{"formula": "monoclinic Na3Sr2UO6", "sg": "C2/m", "xc": "r²SCAN+U", "average QTAIM atomic volume of Na [Å^3]": 9.1, "average QTAIM atomic volume of Sr [Å^3]": 16.9, "average QTAIM atomic volume of U [Å^3]": 15.6, "average QTAIM atomic volume of O [Å^3]": 17.8}
{"formula": "Y2O2Te", "sg": "P-3m1", "xc": "G0W0 with spin-orbit coupling", "calculated bandgap [eV]": 1.72}
{"formula": "monoclinic Li5TaO5", "sg": "C2/c", "xc": "DFT-HSE06", "calculated direct band gap [eV]": 5.57, "calculated band gap with SOC [eV]": 5.50, "calculated minimum direct band gap with spin-orbit coupling [eV]": 5.56}
{"formula": "InGaAs2 (001)/Mo8P5 interface", "xc": "DFT-r2SCAN", "interfacial energy σ [J m⁻²]": 1.10}
{"formula": "rhombohedral Ag4Sn2Se5", "sg": "R-3m", "xc": "r²SCAN+rVV10", "electric field gradient (EFG) Vzz at tin nuclei [×10²¹ V/m²]": 0.66, "asymmetry parameter of the electric field gradient at Sn": 0.00}
{"formula": "KNaSmNbO5", "sg": "P4/nmm", "xc": "DFT-r2SCAN", "remark": "4f levels left out", "formation energy relative to the convex hull [meV atom⁻¹]": 0.0, "theoretical density [g/cm3]": 4.81}
{"formula": "orthorhombic PZT 20/80", "sg": "Cmm2", "case": "Eu substitutional on Pb, on the 4e position, fractional coordinates 0, 0.2, -0.01", "xc": "r²SCAN with HSE06 band edges", "(1+/0) CTL above the VBM [eV]": 1.62, "(1+/0) CTL below the CBM [eV]": 1.59}
{"formula": "triclinic CaGa2(SeO3)4", "sg": "P-1", "xc": "DFT-r2SCAN", "bulk-to-shear modulus ratio": 1.79, "longitudinal sound velocity vL [km s⁻¹]": 4.96, "transverse speed of sound [km s⁻¹]": 2.81, "mean acoustic wave velocity [km s⁻¹]": 3.12, "T_Debye [K]": 393, "minimum lattice thermal conductivity κ_min [W m⁻¹ K⁻¹]": 1.1}
{"formula": "orthorhombic Ni2GeSi", "sg": "Pmc21", "xc": "rSCAN", "remark": "doubtful: the k-mesh, or the interpolation on it, may be too coarse", "density of states within about 0.2 eV of the Fermi energy [states/eV per atom]": 0.280}
{"formula": "hexagonal MgHf5", "sg": "P-62m", "xc": "DFT-r2SCAN", "product of resistivity and electron mean free path along the least favourable axis [×10⁻¹⁶ Ω m²]": 32.1}
{"formula": "trigonal barium antimonate", "sg": "P-31m", "case": "Mo substitutional on Sb, at the defect's most favorable μ limit", "xc": "r²SCAN with HSE06 band edges", "E_form (EF at midgap) [eV]": 0.49}
{"formula": "tetragonal VAu", "sg": "P4/nmm", "case": "under 4 GPa pressure", "xc": "DFT-r2SCAN", "volumetric change [%]": -2.133}